First-principles data

Mn₄YSe₈ [R-3m]; DFT (r2SCAN); ⟨q_Bader⟩(Y): 1.97 e; ⟨q_Bader⟩(Mn): 1.20 e; ⟨q_Bader⟩(Se): -0.85 e
AlFeMnHf [F-43m]; DFT (r2SCAN); minimum hafnium–iron bond distance d_min: 2.68 Å; minimum hafnium–manganese bond distance d_min: 2.68 Å; minimum manganese–aluminum bond distance d_min: 2.68 Å
ZnHgTe₂ [Cm]; r2SCAN+rVV10 (remark: without LO-TO splitting); highest phonon wavenumber at q = 0 (without LO–TO splitting): 182 cm-1
CrPTe [P2₁3]; hybrid DFT (HSE06); calculated Eg (direct): 1.68 eV; calculated electronic band gap Eg with SOC included: 1.24 eV
Ru₃Co [Pmmn]; DFT (r2SCAN); single-crystal elastic constant C11: 567 GPa; single-crystal elastic constant C12: 165 GPa; single-crystal elastic constant C13: 163 GPa; single-crystal elastic constant C22: 509 GPa; single-crystal elastic constant C23: 195 GPa; single-crystal elastic constant C33: 502 GPa
Bi₈AuIr₃ [R-3]; r2SCAN+rVV10; mean atoms-in-molecules (AIM) basin volume for Ir: 23.4 Å^3; mean atoms-in-molecules (AIM) basin volume for Au: 25.7 Å^3; mean atoms-in-molecules (AIM) basin volume for Bi: 26.0 Å^3
AlGaSrS₄ [P4/nbm], 300 K; DFT (r2SCAN); κL: 3.9 W m⁻¹ K⁻¹; monoisotopic lattice thermal conductivity: 3.9 W m⁻¹ K⁻¹; lattice thermal conductivity at a grain size of 100 nm: 2.9 W m⁻¹ K⁻¹; lattice thermal diffusivity: 2.5 mm²/s; volumetric specific heat at constant volume: 1.54 MJ/(m³ K); heat-capacity-weighted anharmonic linewidth-to-frequency ratio in percent: 1.8
In₂Cs₂TeS₃ [C2/c]; r2SCAN+rVV10; compression modulus: 22 GPa
Ti₂LaSrO₅N [Pc]; HSEsol; calculated energy band gap: 2.78 eV
InPd₆Cr [P4/mmm], +1.5% axial strain along [100] at fixed cross-section; GAM; D(E) averaged from about 0.4 eV below to about 0.4 eV above EF: 0.906 states/eV per atom; maximum local spin moment: 3.319 Bohr magnetons
δ-AlO₃H₃; DFT (r2SCAN) (remark: signs depend on the cell's orientation); piezoelectric strain tensor component d14: -1.8 pC/N; piezoelectric strain tensor component d25: 0.0 pC/N; piezoelectric strain tensor component d36: -0.3 pC/N
Al₆BAs₇ [R3m], Zn_{Al} (site 2 of 6), 1 in every 24 substituted; DFT-LDA (remark: doubtful); calculated largest Eg near the Fermi energy: 0.231 eV
Cr₃MnO₆ [P2₁]; r2SCAN+U; modulus of rigidity (G): 104 GPa; Young's modulus: 271 GPa
zinc-blende ScN; AM05; highest zone-center phonon frequency of the computed cell: 608.6 cm-1
CdF₂ (111)/MgGeO₃ (11-1) interface; r2SCAN+rVV10; ideal work of separation: 1.08 J/m²; shortest nearest-neighbor distance across the interface: 1.96 Å; interface dipole barrier: -0.356 eV
GaAuSe₂ [R-3m], in the AuAlSe₂ lattice; DFT (r2SCAN); calculated energy band gap: 0.33 eV
BiIn₂Sb [I-42d]; r2SCAN+rVV10; particle elongation (Gibbs–Wulff construction): 1.01; flatness of the equilibrium crystal shape: 1; area fraction of the dominant facet family in the Wulff shape: 54 %; area-weighted mean surface energy from the Wulff construction: 0.50 J/m²; formation energy of a 5-nanometer particle: 0.026 eV atom⁻¹; degree of sphericity of the equilibrium crystal habit: 0.94
MnRu3Al4 [I4/mmm]; DFT (r2SCAN); largest on-site spin moment (sphere-integrated): 3.48 Bohr magnetons
Mg₇Ca₂Ba₃ [R-3m]; DFT (r2SCAN); N(EF): 0.99 per eV per atom
Hg₃TeSe₂ [Cc]; r2SCAN+rVV10; formation energy from the elements: -0.20 eV atom⁻¹
chalcopyrite AlGaN₂; PET-OMat-S (machine-learned potential); average volume per atom: 11.2 Å³/atom
ZrHfO₄ [Pc], Y_{Zr}-Sr_{Hf} pair, long-range-ordered alloy; DFT (r2SCAN); metastable ε(-/2-) − Ev: 0.57 eV; metastable ε(2-/3-) − Ev: 0.50 eV
Hf7TiO16 [P-1]; DFT (r2SCAN); single-crystal elastic constant C11: 373 GPa; single-crystal elastic constant C12: 168 GPa; single-crystal elastic constant C13: 149 GPa; single-crystal elastic constant C22: 360 GPa; single-crystal elastic constant C23: 148 GPa; single-crystal elastic constant C33: 256 GPa
Sn₂TeSe [R3m]; r2SCAN+rVV10; average volume per atom: 31.2 Å³/atom
HfNa₂GeTe₄ [P2/m]; r2SCAN+rVV10; formation energy from the elements: -0.82 eV atom⁻¹
Hf₃Y₄O₁₂ [P-1]; DFT (PBEsol) (remark: doubtful); electron effective mass: 1.61 m_0
SnMgF₆ [R-3], electrons; HSE06 + SOC; Seebeck coefficient at 600 K and a carrier concentration of 1e+18 cm⁻³: -528 μV K⁻¹; Seebeck coefficient at 600 K and a carrier concentration of 1e+19 cm⁻³: -332 μV K⁻¹; Seebeck coefficient at 600 K and a carrier concentration of 1e+20 cm⁻³: -150 μV K⁻¹; Seebeck coefficient at 600 K and a carrier concentration of 1e+21 cm⁻³: -41 μV K⁻¹
Cs4Zn3F10 [Cmce]; hybrid DFT (HSE06); calculated energy band gap: 7.16 eV
CoKRbCl₄ [P2₁/m]; r2SCAN+U+rVV10; net spin moment: 0.00 μB/atom
NiPdCu [I4mm]; DFT (r2SCAN); net spin moment: 0.31 μB/atom
1T-CrTe₂; r2SCAN+rVV10; interlayer sliding barrier: 5.05 meV/Å²; sliding barrier ΔE_slide (larger value if there are two inequivalent gaps): 5.05 meV/Å²
Al₂Ca₂O₅ [Fmmm]; DFT (PBEsol); calculated energy band gap: 3.45 eV